Simulation summary

| Compound | Space group | Theory | Remark | Magnetic moment per formula unit [μB] |
|---|---|---|---|---|
| Zn₃TeO₆ (zinc orthotellurate) | R3̄ | r²SCAN | - | 0.00 |
| MgMnCo₂ | P4/mmm | HSE06 | doubtful: it relaxed to a cell whose proportions differ from the given one's by over 8%; another spin order may be lower | 7.68 |
| TaWS4 | Pmmn | r2SCAN+rVV10 | - | 0.00 |
| NdHI₂ | P6₃/mmc | r2SCANh | another spin order may be lower | 3.0 |